[r2SCAN with spin–orbit coupling] TeSe (P1), electron carriers (remark: The undoped crystal's own electrons and holes change the coefficient by 10 μV/K or more up to 10¹⁸ per cm³ at 600 K and up to 10¹⁹ at 900 K, and the second set's often at heavier doping and lower temperature too. Those values hang on the gap, and on giving electrons and holes the same relaxation time. r2SCAN usually makes a gap too narrow. HSE06 gives these bands a gap of 0.86 eV): Seebeck coefficient at 900 K (doping 1e+19 per cm³) = -324 μV/K, Seebeck coefficient at 900 K (doping 1e+20 per cm³) = -229 μV/K, Seebeck coefficient at 900 K (doping 1e+21 per cm³) = -130 μV/K
[r2SCAN] intermetallic CaNi5Sn (Pnma): magnetic moment = 0.21 μB/atom
[r2SCAN] cobalt zinc germanide (Co3Zn2Ge) (C2/m) (remark: metallic, and in good metals electrons carry most of the heat): bulk over shear modulus = 1.78, longitudinal sound speed = 5.47 km/s, transverse sound speed = 3.10 km/s, mean sound speed = 3.45 km/s, Debye temperature = 453 K, minimum lattice thermal conductivity = 1.3 W/(m K)
[non-SCC DFTB (tight binding)] β-cristobalite silica (I-42d), (110) biaxial strain, ε = +1.5%: lowest optical phonon at the zone centre (negative if imaginary) = 126.4 cm⁻¹